| formula | symmetry | functional | result |
|---|---|---|---|
| V4GaB | P4/mcc | PET-OMAD-S (machine-learned potential) | unit-cell volume (12 atoms) 143.3 Å³; volume per atom 11.94 Å³ |
| Mg2TeSe | P-4m2 | PBE | volume of the conventional unit cell 121.9 Å³; number of formula units Z 1 |
| CaMgAg2Au3 | C2 | PET-OMAD-S (machine-learned potential) | unit cell volume (14 atoms) 264.9 Å³ |
| Cr(SO4)Cl | P4/nmm | r2SCAN | cell volume V 186.2 Å³; number of formula units Z 2 |
| Ag2RaGeTe4 | I222 | r2SCAN | conventional cell volume (16 atoms) 549.8 Å³; volume per atom 34.36 Å³ |
| V2Mn4Zn3C3 | C2/c | r2SCAN | unit cell volume 557.3 Å³; number of formula units Z 4 |
| CaAu4Ge | Pmma | r2SCAN | conventional cell volume 240.1 Å³; number of atoms in the cell 12 |
| Ta2W2CN | P2/m | PET-MAD-S 1.6 (machine-learned potential) | conventional cell volume (6 atoms) 77.50 Å³ |
| Zr6Sn3N2 | C2/m | r2SCAN | cell volume 426.0 Å³; number of formula units Z 2 |
| wurtzite CdS | P63mc | SCAN | volume of the unit cell 101.0 Å³; number of atoms in the cell 4; volume per atom 25.25 Å³ |
| HfRhGa | Pnma | r2SCAN+rVV10 | conventional cell volume (12 atoms) 198.0 Å³ |
| Sc3Pt2 | P-3m1 | PBEsol | unit cell volume 99.27 Å³; number of formula units Z 1 |